DFT results

According to r²SCAN, Rh$_2$SbTe (P-6m2, hexagonal) has a field gradient Vzz (Rh) of -1.84 ×10²¹ V/m², a field gradient's asymmetry (Rh) of 0.00, a field gradient Vzz (Sb) of 11.0 ×10²¹ V/m², a field gradient's asymmetry (Sb) of 0.00, a quadrupole coupling size (Sb) of 145 MHz and a highest NQR line (Sb) of 43.4 MHz.